DFT results

1. rhombohedral CoFe3Si4 [R3], (10-11) surface plane, outermost layer FeSi, subsurface Si: r2SCAN meta-GGA WF 4.42 eV
2. cubic AlFeCr2 [F-43m], (1 1 0) surface plane, 4.0 Å thin film: DFT (PBEsol) (remark: doubtful) WF 4.69 eV
3. monoclinic PdNiSi2 [P21/m], (0 1 1) surface plane, outermost layer 2 Si, subsurface NiPd: r2SCAN meta-GGA WF 4.76 eV
4. orthorhombic tantalum monoboride (TaB) [Cmcm], (1 5 0) surface plane: r2SCAN meta-GGA WF 4.62 eV; vs experiment: TaB (Cmcm): work function = 2.89 eV
5. rhombohedral Sn2AuPd3Sb6 [R-3], (0001) surface plane, 3.8 Å thin film: HSE06 hybrid DFT WF 4.79 eV
6. rhombohedral copper disulfide (CuS2) [R-3m], (10-10) surface plane, 8.4 Å thin film: r2SCAN meta-GGA (remark: doubtful: the cells may differ in a second way, such as a distortion that only some of them made, so their differences needn't come from the stated change) WF 5.49 eV
7. orthorhombic CoMo3B3 [Cmcm], (0 0 1) surface plane, outermost layer MoB, subsurface MoB and MoB: r2SCAN meta-GGA WF 4.21 eV
8. tetragonal Pd2Nb [I4/mmm], (1 0 0) surface plane, 8.4 Å thin film: DFT (PBEsol) WF 4.50 eV
9. rhombohedral ZnTaTiC [R3m], (11-20) surface plane, 9.2 Å thin film: r2SCAN+SOC WF 3.25 eV
10. rhombohedral Mn7Zr6 [R-3m], (10-11) surface plane, 12.5 Å thin film: r2SCAN meta-GGA WF 3.38 eV
11. trigonal Pb2Ag5O6 [P-31m], (11-20) surface plane, outermost layer Ag (out of Ag3Pb2), subsurface 2 O: r2SCAN meta-GGA WF 5.85 eV
12. rhombohedral CuSr2Si [R3m], (11-20) surface plane, 10.4 Å thin film: DFT (PBEsol) WF 2.90 eV
13. monoclinic Zn2Co2La3 [C2/m], (1 0 0) surface plane, outermost layer half a layer of Co, subsurface half a layer of La and Zn: r2SCAN meta-GGA WF 3.12 eV
14. ReTc3 [Pm-3n], (221) surface: DFT (PBEsol) WF 4.52 eV
15. orthorhombic Nb2HfSb [Cmcm], (0 0 1) surface plane, 7.1 Å thin film: r2SCAN meta-GGA WF 3.95 eV
16. GdNiGa3Ge [I4/mmm], (100) surface: r2SCAN meta-GGA WF 3.82 eV
17. cubic Cr3Nb3N [Fd-3m], (1 1 1) surface plane, outermost layer 3 Nb, subsurface CrN3: r2SCAN meta-GGA WF 3.83 eV
18. HfZrIr2Sb2 [P-4m2], (112) surface: r2SCAN meta-GGA WF 4.10 eV
19. cubic NbBaO3, (2 1 1) surface plane: r2SCAN meta-GGA WF 2.55 eV
20. monoclinic Al2V5 [C2/m], (1 0 0) surface plane, 9.1 Å thin film: DFT-LDA WF 4.13 eV
21. Ti3B2 [P4/mbm], (110) surface, ending in Ti over B: r2SCAN meta-GGA WF 3.60 eV
22. tetragonal Ni2Zr2GeSb [I-42d], (1 1 0) surface plane, 4.2 Å thin film: HISS WF 3.84 eV
23. orthorhombic In3Ir [Pnma], (0 1 0) surface plane, 4.2 Å thin film: r2SCAN meta-GGA WF 4.07 eV
24. hexagonal NaRb2 [P63/mmc], (20-21) surface plane: r2SCAN+rVV10 WF 2.24 eV
25. hexagonal V2CAs [P63/mmc], (0001) surface plane: r2SCAN meta-GGA WF 5.46 eV
26. half-Heusler CoTiAs [F-43m], (1 1 1) surface plane, outermost layer Ti, subsurface Co: r2SCAN meta-GGA WF 3.59 eV
27. O3-TiNaO2 [R-3m], (10-14) surface plane: r2SCAN meta-GGA WF 1.56 eV
28. MoMn2C [Cmcm], (112) surface, no spin: DFT (PBEsol) WF 4.71 eV
29. orthorhombic Zn3Sr2 [Cmce], (1 1 0) surface plane, 9.9 Å thin film: r2SCAN-L WF 2.63 eV
30. trigonal ZrSc2N3 [P-3m1], (10-12) surface plane: r2SCAN meta-GGA WF 2.15 eV
31. orthorhombic FeMn3Ge2 [Ibam], (0 1 1) surface plane: r2SCAN meta-GGA WF 4.46 eV
32. orthorhombic In6Ba [Cmmm], (0 4 1) surface plane: r2SCAN meta-GGA WF 3.74 eV